With PET-OMAD-S (machine-learned potential), we obtain for C1 Si9 (space group Imm2, #44) a unit cell volume (20 atoms) of 352.9 Å³.

With PET-MAD-S 1.6+D3(BJ) (machine-learned potential), we obtain for C3H9ClSn (space group P21/m) a unit cell volume (28 atoms) of 330.2 Å³.

Calculations on As1 Np2 P1 (space group P4/mmm, #123) with r²SCAN yield a unit cell volume of 87.76 Å³, a number of formula units Z of 1 and a volume per atom of 21.94 Å³.

Calculations on Ca1 Ge1 Pd1 (space group P6̄m2, #187) with r²SCAN yield a unit cell volume of 62.58 Å³ and a number of atoms in the cell of 3.

With GGA-PBEsol, we obtain for VRu2Zn (space group P4/mmm) a unit cell volume (Z = 1) of 52.55 Å³.

With r2SCAN+rVV10, we obtain for As2 O10 Te2 W1 (space group C2/c, #15) a unit cell volume (60 atoms) of 797.4 Å³.

Calculations on K5 Na1 P2 (space group P6̄m2, #187) with r2SCAN+rVV10 yield a unit cell volume of 256.8 Å³, a number of atoms in the cell of 8 and a volume per atom of 32.10 Å³.

With GGA-PBEsol, we obtain for Cr1 O3 Zr1 (space group Pnma, #62) (remark: not the ground state) a unit cell volume (Z = 4) of 231.5 Å³.

With HSE06, we obtain for Fe1 Pd9 Ti2 (space group P4/mmm, #123) a unit cell volume of 175.6 Å³ and a number of atoms in the cell of 12.

Calculations on Ca1 Ir2 La3 (space group Ibam, #72) with r²SCAN yield a unit cell volume of 720.2 Å³, a number of formula units Z of 4 and a volume per atom of 30.01 Å³.

With r2SCAN+rVV10, we obtain for Ag2GaSe3 (space group Cc) a unit cell volume (24 atoms) of 595.0 Å³ and a volume per atom of 24.79 Å³.

Calculations on B2 N1 Ta1 Zr1 (space group R3m, #160) with r²SCAN yield a unit cell volume (hexagonal axes) of 154.5 Å³ and a number of atoms in the cell of 15.

With HSE12, we obtain for Ga2 Ni1 Y1 (space group R3̄m, #166) a unit cell volume (hexagonal axes, Z = 3) of 217.3 Å³ and a volume per atom of 18.11 Å³.

With TM, we obtain for magnesium thioaluminate (MgAl₂S₄) (space group P4̄2m, #111) a unit cell volume of 149.0 Å³, a number of atoms in the cell of 7 and a volume per atom of 21.29 Å³.

Calculations on ZrRh2Ag (space group P4/mmm) with HSE12s yield a unit cell volume of 63.12 Å³ and a number of formula units Z of 1.

Calculations on Ge4 Li10 O20 Si1 Sr5 (space group C2, #5) with r²SCAN yield a unit cell volume of 1888 Å³ and a number of formula units Z of 4.

With LDA, we obtain for Ti₂ZnN MAX phase a unit cell volume of 99.06 Å³ and a number of atoms in the cell of 8.

Calculations on Cu1 Mg1 (space group Pm3̄m, #221) with r²SCAN yield a unit cell volume (Z = 1) of 30.36 Å³.

Calculations on O7 Ru1 V2 (space group I4̄2d, #122) with r2SCAN+rVV10 yield a unit cell volume (Z = 4) of 560.4 Å³.

Calculations on Cu6 Sc1 Y1 (space group P4/mmm, #123) with optB88-vdW yield a unit cell volume of 123.0 Å³ and a number of atoms in the cell of 8.

With r²SCAN, we obtain for As3 Ga2 In2 Sb1 (space group P3m1, #156) a unit cell volume of 217.4 Å³ and a number of formula units Z of 1.

Calculations on trigonal magnesium arsenide with r²SCAN yield a unit cell volume of 105.4 Å³ and a number of atoms in the cell of 5.

With r²SCAN, we obtain for N1 O1 Pa1 (space group F4̄3m, #216) a unit cell volume (Z = 4) of 157.4 Å³ and a volume per atom of 13.12 Å³.

With optPBE-vdW, we obtain for CoVS3 (space group P21/m) a unit cell volume of 154.1 Å³ and a number of formula units Z of 2.